compound; space group; method; result; experiment
ordered Cs₀.₇₅K₀.₂₅H; Cmmm; r2SCAN+rVV10 shifted to the HSE06 gap; "refractive index extrapolated to infinite wavelength 1.68; optical permittivity ε_opt 2.84; n at 589 nm 1.74; long-wavelength birefringence 0.003; 589 nm birefringence 0.003; Abbe value 15"; -
CmNbO₄; P2/c; r2SCAN shifted to the HSE06 gap; "refractive index extrapolated to infinite wavelength 2.15; optical permittivity ε_opt 4.63; n at 589 nm 2.20; long-wavelength birefringence 0.135; 589 nm birefringence 0.150; Abbe value 34"; -
BaIn₂UBr₈; P2/m; r2SCAN+U shifted to the HSE06 gap; "refractive index extrapolated to infinite wavelength 1.89; optical permittivity ε_opt 3.58; n at 589 nm 2.00; long-wavelength birefringence 0.102; 589 nm birefringence 0.177; direct absorption onset at α = 1 μm⁻¹ 2.32 eV"; -
TlHgMn₂Cl₈; P1̄; r2SCAN+U+rVV10 shifted to the HSE06 gap; "refractive index extrapolated to infinite wavelength 2.84; optical permittivity ε_opt 8.05; n at 589 nm 1.96; long-wavelength birefringence 1.623; 589 nm birefringence 0.123; direct absorption onset at α = 1 μm⁻¹ 0.53 eV"; -
Nb₃SIBr₃Cl₃; P3m1; r2SCAN+rVV10 shifted to the HSE06 gap; "refractive index extrapolated to infinite wavelength 2.59; optical permittivity ε_opt 6.72; n at 589 nm 2.45; long-wavelength birefringence 0.397; 589 nm birefringence 0.237; direct absorption onset at α = 1 μm⁻¹ 1.68 eV"; -
CsSrVF₆; Imma; r2SCAN+U shifted to the HSE06 gap; "refractive index extrapolated to infinite wavelength 1.48; optical permittivity ε_opt 2.19; n at 589 nm 1.49; long-wavelength birefringence 0.038; 589 nm birefringence 0.040; Abbe value 79"; -
Li2CdGeBr6; R3; r2SCAN+rVV10 shifted to the HSE06 gap; "refractive index extrapolated to infinite wavelength 2.13; optical permittivity ε_opt 4.52; n at 589 nm 2.23; long-wavelength birefringence 0.008; 589 nm birefringence 0.009; Abbe value 15"; -
NaAcSe₂; R3̄m; r2SCAN+rVV10 shifted to the HSE06 gap; "refractive index extrapolated to infinite wavelength 2.27; optical permittivity ε_opt 5.16; n at 589 nm 2.40; long-wavelength birefringence 0.097; 589 nm birefringence 0.116; Abbe value 13"; -
BaIn(BO₃)F₂; P6₃/m; r2SCAN shifted to the HSE06 gap; "refractive index extrapolated to infinite wavelength 1.69; optical permittivity ε_opt 2.86; n at 589 nm 1.71; long-wavelength birefringence 0.056; 589 nm birefringence 0.060; Abbe value 60"; -
CsK₂MgBr₅; Immm; r2SCAN+rVV10 shifted to the HSE06 gap; "refractive index extrapolated to infinite wavelength 1.69; optical permittivity ε_opt 2.85; n at 589 nm 1.72; long-wavelength birefringence 0.006; 589 nm birefringence 0.006; Abbe value 37"; -
La2WO6; C2/c; r2SCAN shifted to the HSE06 gap; "refractive index extrapolated to infinite wavelength 2.06; optical permittivity ε_opt 4.23; n at 589 nm 2.10; long-wavelength birefringence 0.065; 589 nm birefringence 0.074; Abbe value 33"; -
HgTiTeO₆; P3̄1c; r2SCAN shifted to the HSE06 gap; "refractive index extrapolated to infinite wavelength 2.15; optical permittivity ε_opt 4.64; n at 589 nm 2.23; long-wavelength birefringence 0.099; 589 nm birefringence 0.105; Abbe value 20"; -
CsPr(CO₃)₂; P1̄; r2SCAN shifted to the HSE06 gap; "refractive index extrapolated to infinite wavelength 1.67; optical permittivity ε_opt 2.80; n at 589 nm 1.69; long-wavelength birefringence 0.062; 589 nm birefringence 0.065; Abbe value 58"; -
Na₂CaPuBr₈; P2/m; r2SCAN+rVV10 shifted to the HSE06 gap; "refractive index extrapolated to infinite wavelength 1.93; optical permittivity ε_opt 3.71; n at 589 nm 1.94; long-wavelength birefringence 0.057; 589 nm birefringence 0.301; direct absorption onset at α = 1 μm⁻¹ 1.40 eV"; -
ordered GeTe₀.₇₅S₀.₂₅; P2/c; r2SCAN+rVV10 shifted to the HSE06 gap; "refractive index extrapolated to infinite wavelength 6.11; optical permittivity ε_opt 37.3; n at 589 nm 4.22; long-wavelength birefringence 1.590; 589 nm birefringence 0.822; direct absorption onset at α = 1 μm⁻¹ 0.80 eV"; -
NaLiWF₆; C2/c; r2SCAN+U shifted to the HSE06 gap; "refractive index extrapolated to infinite wavelength 1.51; optical permittivity ε_opt 2.29; n at 589 nm 1.53; long-wavelength birefringence 0.030; 589 nm birefringence 0.034; direct absorption onset at α = 1 μm⁻¹ 5.80 eV"; -
CuSbS₂; P1̄; r2SCAN+rVV10 shifted to the HSE06 gap; "refractive index extrapolated to infinite wavelength 3.27; optical permittivity ε_opt 10.7; n at 589 nm 4.12; long-wavelength birefringence 0.859; 589 nm birefringence 1.980; direct absorption onset at α = 1 μm⁻¹ 1.38 eV"; -
CuScSe2; C2/m; r2SCAN shifted to the HSE06 gap; "refractive index extrapolated to infinite wavelength 3.04; optical permittivity ε_opt 9.27; n at 589 nm 3.88; long-wavelength birefringence 0.045; 589 nm birefringence 0.202; direct absorption onset at α = 1 μm⁻¹ 2.08 eV"; -
KSCN; Pbcm; r2SCAN shifted to the HSE06 gap; "refractive index extrapolated to infinite wavelength 1.77; optical permittivity ε_opt 3.14; n at 589 nm 1.81; long-wavelength birefringence 0.322; 589 nm birefringence 0.358; Abbe value 27"; refractive index = 1.66 (at 589 nm)
Sr2Zn2As3; C2/m; r2SCAN shifted to the HSE06 gap; "refractive index extrapolated to infinite wavelength 3.25; optical permittivity ε_opt 10.6; n at 589 nm 3.51; long-wavelength birefringence 0.212; 589 nm birefringence 0.446; direct absorption onset at α = 1 μm⁻¹ 1.21 eV"; -
C₆H₁₂O₄; P2/c; r2SCAN+rVV10 shifted to the HSE06 gap; "refractive index extrapolated to infinite wavelength 1.57; optical permittivity ε_opt 2.46; n at 589 nm 1.58; long-wavelength birefringence 0.086; 589 nm birefringence 0.090; Abbe value 78"; -
Tl₂SeO₄; P2₁2₁2₁; r2SCAN shifted to the HSE06 gap; "refractive index extrapolated to infinite wavelength 1.97; optical permittivity ε_opt 3.90; n at 589 nm 2.03; long-wavelength birefringence 0.004; 589 nm birefringence 0.004; Abbe value 24"; Tl2SeO4 (orthorhombic, Pnma): refractive index = 1.949 (at 589 nm, least principal value)
C9H11ClN2O; P-1; r2SCAN+rVV10 shifted to the HSE06 gap; "refractive index extrapolated to infinite wavelength 1.78; optical permittivity ε_opt 3.18; n at 589 nm 1.84; long-wavelength birefringence 0.441; 589 nm birefringence 0.532; Abbe value 17"; -
Ag₂ScF₅; Pnma; r2SCAN shifted to the HSE06 gap; "refractive index extrapolated to infinite wavelength 1.68; optical permittivity ε_opt 2.84; n at 589 nm 1.70; long-wavelength birefringence 0.008; 589 nm birefringence 0.008; Abbe value 50"; -